DFT results

Calculations on Ca$_5$GeBi$_2$ (Pnma) with r²SCAN+rVV10 yield a hull distance of 0.0 meV/atom, an energy of cohesion of 3.50 eV atom⁻¹, a calculated density of 4.64 g/cm³ and an E$_{form}$ (SOC) of -0.954 eV atom⁻¹.
With r²SCAN+rVV10, we obtain for orthorhombic silicon diselenide (at 300 K) a frequency ω at which the normalized cumulative κ$_L$ reaches 50% of 89 cm-1 and a frequency ω at which the normalized cumulative κ$_L$ reaches 90% of 197 cm-1.
Calculations on Hg$_3$AsS$_4$Cl (P6$_3$mc) with HSE06 yield a heat of formation of -0.32 eV atom⁻¹.
Calculations on Sc$_2$IrAl$_3$ (R$\bar{3}$m) with r2SCAN yield a D(E$_F$) of 0.62 per eV per atom.
With r²SCAN+rVV10, we obtain for K2HgSnPo4 (I-42m) a heat of formation of -0.54 eV atom⁻¹.
Calculations on Ba$_3$Sb$_2$O (Cmcm) with r²SCAN+rVV10 yield a hull distance of 60 meV/atom, an energy of cohesion of 4.25 eV atom⁻¹, a calculated density of 5.51 g/cm³ and an E$_{form}$ (SOC) of -1.729 eV atom⁻¹.
With r²SCAN+U, we obtain for Mg$_2$V$_3$O$_8$ (P6$_3$mc) a G of 69 GPa and a Young's modulus of elasticity of 181 GPa.
With r²SCAN+rVV10 with HSE06 band edges, we obtain for a WTeSe/ZrSeS heterobilayer a CBM of the top layer relative to the bottom layer of 0.918 eV.
Calculations on C12H11N3O7 (P-1) with r²SCAN+rVV10 yield an effective mass of electrons at an angle of 12° to the crystallographic a axis of 3.5 m_e and a m$_e$* at 12° from the (010) plane normal of 22 m_e.
With r2SCAN, we obtain for CoRh$_8$ (I4/mmm) a d ln M/d ln V of 2.50 and a bulk modulus (K) of 266 GPa.
Calculations on ordered Mg$_{0.75}$Cd$_{0.25}$Te (P$\bar{4}$m2) with HSEsol yield a heat of formation of -0.90 eV atom⁻¹.
Calculations on Rh$_4$Pt$_5$Zn(110) (P4/mmm) (7.7 Å film) with LDA yield a DOS near E$_F$ (about ±0.2 eV) of 1.592 states/eV per atom.